DFT results

With r2SCAN, we obtain for TiCuGa (space group Imma) a plasma frequency ω_p of 4.01 eV, a √⟨v_F²⟩ of 4.31 ×10⁵ m/s, a resistivity–mean free path product (ρλ) of 13.9 ×10⁻¹⁶ Ω m², a minimum plasma energy ħω_p of 3.65 eV, a maximum plasma energy ħω_p of 4.44 eV and a best-axis ρλ of 11.8 ×10⁻¹⁶ Ω m². With r2SCAN, we obtain for SrFeGe2 (space group P21/m) a (ρλ)_max (worst transport axis) of 98.5 ×10⁻¹⁶ Ω m². Calculations on Zr6BeBa3Cl18 (space group No. 167) with r2SCAN+SOC yield a magnitude of the valence-band spin splitting of 0.00 meV, a VB spin-splitting coefficient α of 0.00 eV Å, a spin-orbit-induced spin splitting in the conduction band of 0.00 meV and a CB spin-splitting coefficient α of 0.00 eV Å. With HSE06, we obtain for Si2Ge3C (space group No. 8) a volume per atom of 17.4 Å³/atom. Calculations on SRO (SrRuO3) (space group No. 15) with r2SCAN yield a magnetization of 0.059 T and a spin polarization ratio at the Fermi level of -68 %. In the lab, SrRuO3 (Pnma) shows a saturation magnetisation of 0.2 T. With r2SCAN, we obtain for magnesium gallate (MgGa2O4) (space group No. 91) a conduction-band effective mass of 0.31 m₀. With HSE06, we obtain for InScO3 (space group No. 161) a volume per atom of 12.2 Å³/atom. Calculations on Mo2TiGe6 (space group No. 21) with r2SCAN yield a L* value of 79, a CIE 1976 a* coordinate of -1, a CIELAB b* of 3 and a C* value in CIELAB color space of 3. Calculations on Al2AgNi (space group No. 225) with GAM (remark: without LO-TO splitting) yield a top zone-centre optical mode of 285 1/cm. Calculations on AlRhHf (space group No. 189) with r2SCAN yield a bulk modulus of 167 GPa. Calculations on HfPt6O8 (space group No. 225) with r2SCAN with the gap of HSE06, with independent particles yield a film k at 248 nm of 1.23 and an optical constant n of the film at a wavelength of 248 nm of 2.55. With PET-OMat-S+D3(BJ) (machine-learned potential), we obtain for chalcopyrite cadmium silicon arsenide (space group No. 122) a volume per atom of 23.8 Å³/atom. With r2SCAN+rVV10, we obtain for BTe (space group No. 166) a 2p orbital population per B atom (occupied states) of 2.5, a 5s orbital population per Te atom (occupied states) of 1.6, a mean energy of the filled tellurium 5s states measured from the valence band edge of -11.60 eV, a 5p orbital population per Te atom (occupied states) of 3.8 and a mean energy of the filled tellurium 5p states measured from the valence band edge of -3.60 eV. With r2SCAN shifted to the HSE06 gap, we obtain for Sc2LiSbO6 (space group No. 146) an absorption threshold for vertical transitions at α = 1 μm⁻¹ of 5.73 eV, a computed excess of the optical onset over the energy gap of 0.08 eV, an absorption threshold for vertical transitions at α = 10 μm⁻¹ of 6.06 eV, a direct absorption coefficient at 589 nm of 0.00 per μm and a photovoltaic efficiency limit of a 0.5 μm film from direct optical transitions of 0.0 %. With PET-OMat-S (machine-learned potential), we obtain for Cs2CaBrClI2 (space group Immm) a formation enthalpy of -2.00 eV per atom. Calculations on AgCuLa3 (space group No. 63) with r2SCAN yield a NN La–Cu separation of 3.18 Å and a NN La–Ag separation of 3.20 Å. Calculations on Ca4Ni2RhC5 (space group C2/m) with r2SCAN yield a plasma frequency ω_p of 1.77 eV, a √⟨v_F²⟩ of 2.95 ×10⁵ m/s, a resistivity–mean free path product (ρλ) of 57.6 ×10⁻¹⁶ Ω m², a minimum plasma energy ħω_p of 0.40 eV, a maximum plasma energy ħω_p of 2.82 eV and a best-axis ρλ of 26.7 ×10⁻¹⁶ Ω m². With r2SCAN+rVV10, we obtain for Au2Ba3 (space group No. 166) a visible light transmittance of a 10 nm film of 54 %, a width of the hyperbolic frequency range of 0.00 eV and an interband ε_2 averaged over 800–2500 nm of 25. With r2SCAN+rVV10 and r2SCAN, we obtain for Ag2CdSiSe4 (space group I-42m) a wavenumber of the most intense Raman band of 220 1/cm, a percent of the area under the Raman spectrum due to the strongest band of 41, an absolute Raman efficiency of the dominant peak of 3400 ×10⁻⁹ per cm per sr, a Raman efficiency (total) of 8100 ×10⁻⁹ per cm per sr and a mean optical dielectric constant of 7.22. Calculations on TaPt2Cu2 (space group C2/m) with r2SCAN yield a ħω_p (intraband, unscreened) of 4.03 eV, a lowest unscreened intraband plasma energy over electric-field directions of 2.46 eV, a position of the lowest plasmon resonance of 15.26 eV, an absorptance averaged over the solar spectrum in the opaque limit of 45 %, a visible light transmittance of a 10 nm film of 17 % and a width of the hyperbolic frequency range of 0.00 eV. Calculations on BiTe2 (space group C2/m) with r2SCAN and r2SCAN+rVV10 yield a high-frequency relative permittivity of 21.2, a lattice contribution to the permittivity ε_latt of 35.8, an optical index n of 4.60, a Δn of 1.378, a below-bandgap Fresnel reflectance of 0.414 and an electronic polarizability volume of 21.9 Å³ per formula unit. Calculations on Ni2SrGe2 (space group No. 139) with r2SCAN yield an interband ε_2 averaged over 800–2500 nm of 15. With HSE06, we obtain for TiTaSi (space group No. 139) (at the lattice parameters of ZrTiSi) a density of electronic states g(E) within roughly 0.2 eV on either side of the Fermi level of 0.491 states/eV per atom. With r2SCAN, we obtain for the (20-1) MoYN2 surface (space group No. 2) a surface energy σ of 1.29 J m-2.